YAl<sub>2</sub>Ge<sub>2</sub> (P-3m1, No. 164) by DFT (r2SCAN) -> least Grüneisen parameter of a zone-centre line above 50 cm⁻¹ 1.13, highest zone-centre line's Grüneisen parameter 1.54, highest zone-centre line's slope with pressure 5.95 cm⁻¹ per GPa, highest vibration at Γ, without the longitudinal shift 301 cm⁻¹, highest Raman-active line's slope with pressure 5.95 cm⁻¹ per GPa, bulk modulus under hydrostatic pressure 78 GPa